DFT results

r²SCAN+U predicts that laihunite (Fe₃Si₂O₈) (for T = 600 K) has a third- to second-order force ratio F3/F2 in percent at classical thermal displacements of 20, a percentage share of four-phonon interactions in the scattering of heat-conducting phonons of 8 and a coherence contribution to lattice thermal conductivity in percent of 20.